Computed values

SevenNet-l3i5 (machine-learned potential) gives SrAgPtSi2 (I-4m2) a lowest zone-centre optic mode frequency (negative when imaginary) of 74.33 cm-1.
r2SCAN predicts that YMg2SbO6 (C2/m) has a mass per unit volume of 4.61 g/cc, an energy relative to competing phases of 98 meV per atom and a cohesive energy of the solid of 5.40 eV/atom.
r2SCAN gives Fe3Ga4 (C2/m) (evaluated at temperature T = 600 K) (remark: metallic, and in good metals electrons carry most of the heat; the lattice part leaves out scattering by electrons, so may be too high) a grain-interior phonon thermal conductivity parallel to a at 100 nm grain size of 1.2 W/(m K), a lattice contribution to the thermal conductivity along b within one grain of size 100 nm of 1.1 W/(m K) and a grain-interior phonon thermal conductivity parallel to c at 100 nm grain size of 1.3 W/(m K).
r2SCAN gives PtTi3Te6 (R-3) a free-carrier plasma energy without interband screening of 2.29 eV, a smallest principal Drude plasma energy ħω_p of 2.18 eV, a lowest plasmon energy ħω_pl of 17.89 eV, a fraction of incident sunlight absorbed by an opaque specimen of 52 %, a visible light transmittance of a 10 nm film of 33 % and an energy width ΔE of the hyperbolic window of 0.00 eV.
r2SCAN gives Li2EuGeO2S2 (C2) a mean atomic volume of 16.6 Å^3/atom.
r2SCAN+U+rVV10 gives molybdenum tribromide (P63/mcm) an occupation n_4d per Mo atom of 4.7, a normalized first moment of the occupied Mo 4d projected density of states about the VBM of -2.49 eV, an occupation n_4p per Br atom of 5.3 and a normalized first moment of the occupied Br 4p projected density of states about the VBM of -1.95 eV.
r2SCAN+rVV10 gives GdI (R-3m) a V_zz(Gd) of -5.40 ×10²¹ V/m², a Gd quadrupolar asymmetry parameter η_Q of 0.00, a size of the Gd NMR quadrupolar coupling C_Q of 166 MHz, a highest Gd NQR frequency of 82.9 MHz, a V_zz(I) of 6.45 ×10²¹ V/m² and an I quadrupolar asymmetry parameter η_Q of 0.01.
r2SCAN gives calcium zirconium sulfide (Pnma) (evaluated at temperature T = 300 K) a median speed of the phonons responsible for heat conduction along the easiest heat-flow direction of 2.0 km s⁻¹ and a median relaxation time τ of the heat carriers in the direction of maximum thermal conductivity of 3.8 ps.
HSE06+D3 predicts that magnesium metagermanate (P21/m) (at a pressure of 2 GPa) has a lattice constant a of 5.515 Å, a unit cell dimension b of 2.961 Å, a lattice parameter c of 7.226 Å, a mass per unit volume of 4.133 g/cc, an average distance from each atom to its closest neighbor of 1.780 Å and a d_min(O–first shell) of 1.712 Å. When MgGeO3 (ilmenite, R-3) at ambient pressure is measured, the density is 4.97 g/cm³.
r2SCAN+rVV10 gives CsHgAsS3 (P21/c) an energy above the hull (EAH) of 0.0 meV per atom, a cohesive energy of the solid of 2.94 eV/atom, a mass per unit volume of 4.77 g/cc and a heat of formation with spin-orbit effects included of -0.643 eV/atom.
r2SCAN gives CaMg2Ag (Cmcm) a small-sphere absorption in water over the 400–700 nm range of 18 μm²/μm³ and a small-sphere absorption in water over the 700–1350 nm range of 3.6 μm²/μm³.
r2SCAN gives Ca2OTe (P4/nmm) a lowest zone-centre optic mode frequency (negative when imaginary) of 61.03 cm-1, a directionally averaged lattice thermal conductivity κ_L at 300 K of 5.481 W/(m K), a 300 K lattice thermal conductivity (LTC) transverse to the c axis of 5.989 W/(m K), a lattice thermal conductivity κ_L along c at 300 K of 4.463 W/(m K) and an isotopically pure lattice thermal conductivity κ_pure at 300 K, averaged over x, y and z of 5.574 W/(m K).
r2SCAN gives Rb3TcF8 (P63mc) an energy above the hull (EAH) of 1 meV per atom, a cohesive energy of the solid of 4.04 eV/atom and a mass per unit volume of 4.07 g/cc.
r2SCAN gives AgSnSb (P3m1) (-0.5% equibiaxial strain in (0001)) a lattice constant a of 4.167 Å, a lattice parameter c of 5.093 Å, a mass per unit volume of 7.551 g/cc, an average distance from each atom to its closest neighbor of 2.928 Å, a d_min(Sn–first shell) of 2.954 Å and a longest Sn–X distance (X = first-shell neighbor) of 2.966 Å.
r2SCAN predicts that TiVRhIn (F-43m) has an opposite-spin valence band edge below the VBM of 0.60 eV and an opposite-spin conduction band edge above the CBM of 0.13 eV.
r2SCAN predicts that Sr2Pt7AlAs3 (I-4m2) has a width of the photon-energy range with indefinite permittivity of 0.00 eV, a C*_ab of 6, a lightness index L* of 77, an a* of 0.00, a b* of 6 and a minimum principal-axis plasma energy ħω_p,min of 1.29 eV.
r2SCAN gives ordered Rb0.5K1.5NaAlH6 (P-4m2) a net magnetization of 0.00 Bohr magnetons per atom.
HSE06 gives the (001) face of CuAu-I In0.5Al0.5As (terminated by half a layer of In, with As beneath, from the bulk band edges) a conduction band minimum below the vacuum level of 3.43 eV.
r2SCAN+U gives MgSc2VO6 (P1) an energy above the hull (EAH) of 49 meV per atom and a mass per unit volume of 4.03 g/cc.
r2SCAN predicts that the (010) face of MnNi3Ga (C2/c) has a γ_surf of 2.03 J m⁻².
r2SCAN predicts that SrCa3Pt (C2) has an orbital-resolved DOS at E_F for Sr 4d (eV⁻¹ per Sr atom) of 0.59, an orbital-resolved DOS at E_F for Ca 3d (eV⁻¹ per Ca atom) of 0.38 and an orbital-resolved DOS at E_F for Pt 5d (eV⁻¹ per Pt atom) of 0.064.
r2SCAN predicts that Mn5SiB2 (I4/mcm) has a V_zz(Si) of 1.85 ×10²¹ V/m², a Si quadrupolar asymmetry parameter η_Q of 0.00, a V_zz(B) of 0.32 ×10²¹ V/m², a B quadrupolar asymmetry parameter η_Q of 0.11, a size of the B NMR quadrupolar coupling C_Q of 0.314 MHz and a highest B NQR frequency of 0.157 MHz.
HSE06 + SOC gives holes in delta-magnesium borohydride an absolute Seebeck coefficient S(T = 900 K) at doping level N = 1e+18 cm⁻³ of 854 μV K⁻¹, an absolute Seebeck coefficient S(T = 900 K) at doping level N = 1e+19 cm⁻³ of 655 μV K⁻¹, an absolute Seebeck coefficient S(T = 900 K) at doping level N = 1e+20 cm⁻³ of 457 μV K⁻¹ and an absolute Seebeck coefficient S(T = 900 K) at doping level N = 1e+21 cm⁻³ of 258 μV K⁻¹.
r2SCAN gives MnAg2Au9 (P4/mmm) a mean Mn Bader volume of 11.1 Å3, a mean Ag Bader volume of 15.2 Å3 and a mean Au Bader volume of 18.4 Å3.
r2SCAN predicts that IrB3 (P63/mmc) has a free-carrier plasma energy without interband screening of 7.19 eV, a smallest principal Drude plasma energy ħω_p of 5.00 eV, a LSPR quality factor −ε′/ε″ (λ = 633 nm) of 0.53, a fraction of incident sunlight absorbed by an opaque specimen of 43 % and an energy width ΔE of the hyperbolic window of 0.00 eV.
r2SCAN gives Ti4ZnC2Sb (P-6m2) a calculated band gap E_g of 0.00 eV.
HSE06 predicts that CsSc2F7 (Cmmm) has a calculated band gap E_g of 7.93 eV.
r2SCAN+rVV10 gives Rb3AcBr6 (P21/c) a calculated smallest direct gap of 5.12 eV and a calculated E_g (with SOC) of 4.99 eV.
HSE06 gives Ba2CaAu (Amm2) a near-Fermi-level density of states (DOS, window half-width ≈ 0.2 eV) of 0.753 states/eV per atom and a ⟨v_F⟩ of 3.391 10⁵ m/s.
r2SCAN+rVV10 predicts that Rb3Rh2Br9 (P63/mmc) has an electron DOS effective mass of 2.6 m₀, a N_c at 300 K of 1.1e+20 cm^-3, an energy separation between the two lowest conduction bands of 0.00 eV, a m_h of 6.6 m₀, an effective hole mass for density of states calculations of 9.9 m₀ and a N_v at 300 K of 7.9e+20 cm^-3.
r2SCAN gives the (10-10) surface of VGe2 (P6222) a γ_surf of 1.33 J m⁻².
r2SCAN gives YPd2ZnGa2 (P-3m1) a near-Fermi-level density of states (DOS, window half-width ≈ 0.2 eV) of 0.410 states/eV per atom.